formula & symmetry & functional & result \\
\hline
Cr2Ni5Ru & Immm & DFT (r2SCAN) & unit cell volume 186.1 Å³; number of atoms in the cell 16 \\
Ga$_{4}$Te$_{2}$SeS & #8 & r2SCAN+D3(BJ) & unit cell volume (16 atoms) 426.2 Å³ \\
NiRu & P4/mmm & MACE-MPA-0 (machine-learned potential) & unit cell volume (2 atoms) 24.92 Å³ \\
CHf$_3$N$_3$Nb & Immm & r2SCAN+SOC & unit cell volume 185.1 Å³; number of atoms in the cell 16 \\
AgSbS & Pnma & r2SCAN+rVV10 & unit cell volume 319.1 Å³; number of formula units Z 4; volume per atom 26.59 Å³ \\
Rh2AlSi2 & P-3m1 & MACE-MPA-0 (machine-learned potential) & unit cell volume 74.00 Å³; number of atoms in the cell 5; volume per atom 14.80 Å³ \\
Sr2TiNbO6 & P4/mmm & DFT-PBEsol & unit cell volume (10 atoms) 124.2 Å³; volume per atom 12.42 Å³ \\
AgV2Ga4 & I4/mmm & DFT-PBEsol & unit cell volume 213.5 Å³; number of formula units Z 2 \\
Mn$_4$Si$_7$ & P-4c2 & PET-OMAD-S (machine-learned potential) & unit cell volume 511.0 Å³; number of formula units Z 4; volume per atom 11.61 Å³ \\
Be4Te3Se & Amm2 & BEEF-vdW & unit cell volume 362.3 Å³; number of formula units Z 2; volume per atom 22.64 Å³ \\
Cu$_2$Sc$_2$Zn$_3$ & C2/m & DFT-PBEsol & unit cell volume (14 atoms) 215.6 Å³ \\
BiGeInTe$_4$ & R3m & optB88-vdW & unit cell volume (hexagonal axes, 21 atoms) 701.9 Å³ \\
Ti2Ag & I4/mmm & PET-OMat-S (machine-learned potential) & unit cell volume (6 atoms) 103.8 Å³; volume per atom 17.31 Å³ \\
L12 Fe$_3$Ge & - & TM & unit cell volume 46.61 Å³; number of formula units Z 1; volume per atom 11.65 Å³ \\
Se$_3$SiYb$_4$ & P2/c & DFT (r2SCAN) & unit cell volume 396.3 Å³; number of formula units Z 2 \\
Ge$_2$Rh$_5$Si & Pmc2$_1$ & DFT-PBEsol & unit cell volume (Z = 2) 218.0 Å³ \\